We ran r2SCAN on BiPm15Se8O48 in P1 (remark: 4f moments left out) and found that its total spin moment is 0.00 μB per formula unit.
When Heusler Pd2MnGe in Fm-3m is calculated with r2SCAN, the total spin moment is 4.34 μB per formula unit.
When Au3AsS3 in R3c is calculated with r2SCAN, the total magnetic moment is 0.00 μB/formula unit.
We ran r2SCAN on TlBe2Zr2 in P4/mbm and found that its magnetic moment per formula unit is 0.00 μB.
When RbLiSe in P4/nmm is calculated with r2SCAN, the magnetic moment is 0.00 μB/formula unit.
We ran r2SCAN on Ta3Co16 in P63/m and found that its net magnetic moment is 16.94 μB per formula unit.
We ran r2SCAN on Ta4LaSrN8 in Amm2 and found that its total magnetic moment per formula unit is 0.00 μB.
We ran LDA on Ru3Ge in Fm-3m (remark: another spin order may be lower) and found that its magnetic moment is 1.05 μB per formula unit.
We ran PBE+U on NiCu3O3 in R-3c (remark: another spin order may be lower) and found that its total magnetic moment per formula unit is 1.55 μB.
When TaKAs2 in R-3m is calculated with r2SCAN, the total magnetic moment per formula unit is 0.00 μB.
When ZrCl3 in P63/mcm is calculated with rev-vdW-DF2, the total spin moment is 0.00 μB/formula unit.
We ran r²SCAN+U on Zn3Mn5O8 in P-4 and found that its net moment is 0.00 μB/formula unit.
We ran HSEsol on CsAg3S2 in P63/mmc and found that its magnetic moment is 0.00 μB per formula unit.
We ran r2SCAN on RhCuKF6 in Imma and found that its magnetic moment is 0.00 μB/formula unit.
When Hg2AuTi in P4/nmm is calculated with r2SCAN (remark: the magnetic order is undecided), the magnetic moment per formula unit is 0.00 μB.
When TaMnIr2 in Pmmm is calculated with LDA (remark: not the ground state), the net magnetic moment is 0.00 μB/formula unit.